Simulation summary

According to r2SCAN+rVV10, BaLa2Se3 [#164] (remark: metallic, and in good metals electrons carry most of the heat) has a Wiedemann–Franz estimate of the electron thermal conductivity in r2SCAN at room temperature of 17 W m⁻¹ K⁻¹, a Pugh's ratio B/G of 1.91, a longitudinal sound velocity v_L of 4.20 km s⁻¹, a S-wave velocity V_S of 2.33 km s⁻¹, an average sound velocity of 2.60 km s⁻¹, a Debye temperature θ_D of 248 K and a glass limit of κ_lat of 0.51 W m⁻¹ K⁻¹. According to DFT (r2SCAN), TmAgSn [#186] (remark: metallic, and in good metals electrons carry most of the heat) has an electronic thermal conductivity from the Wiedemann–Franz law at room temperature of 26 W m⁻¹ K⁻¹, a Pugh's ratio B/G of 1.78, a longitudinal sound velocity v_L of 3.86 km s⁻¹, a S-wave velocity V_S of 2.19 km s⁻¹, an average sound velocity of 2.43 km s⁻¹, a Debye temperature θ_D of 254 K and a glass limit of κ_lat of 0.57 W m⁻¹ K⁻¹.